Calculated properties

formula & space group & theory & spectral reflectance R(λ) at 450 nm [%] & spectral reflectance R(λ) at 550 nm [%] & spectral reflectance R(λ) at 633 nm [%] & spectral reflectance R(λ) at 650 nm [%] \\
\hline
Li$_{2}$BaZn$_{2}$Si$_{2}$ & R-3m, rhombohedral & r2SCAN meta-GGA & 39 & 33 & 33 & 33 \\
LaSnSe & P4/nmm, tetragonal & r2SCAN+rVV10 & 35 & 32 & 40 & 45 \\
CaYCu$_{4}$ & Imm2, orthorhombic & r2SCAN meta-GGA & 52 & 61 & 67 & 67 \\
LaRuGa5 & P4/mmm & r2SCAN meta-GGA & 54 & 51 & 53 & 54 \\
Sr$_{2}$Au$_{6}$Ga & Fm-3m, cubic & r2SCAN meta-GGA & 72 & 67 & 61 & 59 \\
D0c Pt$_{3}$Al & - & r2SCAN meta-GGA & 64 & 60 & 55 & 54 \\
AuGaAl & P4/nmm, tetragonal & r2SCAN meta-GGA & 56 & 46 & 57 & 61 \\
Hf$_{2}$WMn$_{3}$ & R-3m, rhombohedral & r2SCAN meta-GGA & 58 & 57 & 57 & 57 \\
Mg$_{2}$ZnSi$_{2}$ & P-1, triclinic & r2SCAN meta-GGA & 64 & 56 & 53 & 52 \\
SrCuGa3 & I4mm & r2SCAN meta-GGA & 53 & 57 & 65 & 66 \\
Cu3Au12Zn & P4/mmm & r2SCAN meta-GGA & 44 & 59 & 81 & 84 \\
Hf6PdCu & I4/mmm & r2SCAN meta-GGA & 52 & 63 & 63 & 63 \\
SrCa2Ge6 & P6/mmm & r2SCAN meta-GGA & 53 & 51 & 49 & 48 \\
SrMgNi4 & F-43m & r2SCAN meta-GGA & 48 & 60 & 62 & 63 \\
La3RhAu2 & C2/m & r2SCAN meta-GGA & 41 & 57 & 75 & 74 \\
Ni2HfSn & P63/mmc & r2SCAN meta-GGA & 45 & 44 & 45 & 45 \\
Pd12AlSn3 & P4/mmm & r2SCAN meta-GGA & 63 & 67 & 65 & 65 \\
ZrPTe & P4/nmm, tetragonal & r2SCAN+rVV10 & 44 & 38 & 35 & 34 \\
Ba$_{4}$SrSn$_{3}$O$_{12}$ & Im-3m, cubic & r2SCAN meta-GGA & 8 & 6 & 5 & 5 \\
TiPt$_{2}$Au & P4/mmm, tetragonal & r2SCAN meta-GGA & 58 & 58 & 55 & 55 \\
Ta9NbSeS3 & P4mm & r2SCAN+rVV10 & 44 & 53 & 55 & 55 \\
SrPt$_{2}$SnSb & P2$_{1}$/m, monoclinic & r2SCAN meta-GGA & 45 & 54 & 62 & 63 \\
Ca$_{2}$Ni$_{4}$CuGe$_{3}$ & P-4m2, tetragonal & r2SCAN meta-GGA & 53 & 56 & 61 & 62 \\
Y4Co7Si6 & Im-3m & r2SCAN meta-GGA & 44 & 54 & 59 & 58 \\
Fe2TiSi & P4/mmm & r2SCAN meta-GGA & 59 & 52 & 52 & 52 \\
BaNi$_{2}$P$_{2}$ & Fddd, orthorhombic & r2SCAN meta-GGA & 27 & 40 & 53 & 57 \\
NiAu$_{5}$In$_{4}$ & C2/m, monoclinic & r2SCAN meta-GGA & 64 & 62 & 68 & 69 \\
Sr$_{2}$MgAg$_{2}$ & C2/c, monoclinic & r2SCAN meta-GGA & 72 & 73 & 76 & 76 \\
Fe2Co3Zn & Cmmm & r2SCAN meta-GGA & 54 & 55 & 60 & 61 \\
ScMn$_{3}$Rh$_{4}$ & Im-3m, cubic & r2SCAN meta-GGA & 45 & 49 & 56 & 57 \\
LaNiCu$_{2}$Ga & Imm2, orthorhombic & r2SCAN meta-GGA & 57 & 61 & 65 & 66 \\
MnNiIrAl & F-43m, cubic & r2SCAN meta-GGA & 43 & 53 & 56 & 56 \\